We ran r2SCAN on MnRhAs in #189 and found that its volume of the conventional unit cell is 135.1 Å³, its number of formula units Z is 3 and its volume per atom is 15.01 Å³.
We ran MACE-MPA-0 (machine-learned potential) on NdMn6Si6 in #191 and found that its volume of the conventional unit cell (Z = 1) is 176.2 Å³.
We ran r2SCAN on Zn5HgSe3Te3 in #156 and found that its volume of the conventional unit cell is 320.7 Å³, its number of atoms in the cell is 12 and its volume per atom is 26.73 Å³.
When CoC in Fm-3m is calculated with r²SCAN+rVV10, the volume of the conventional unit cell (8 atoms) is 62.88 Å³ and the volume per atom is 7.860 Å³.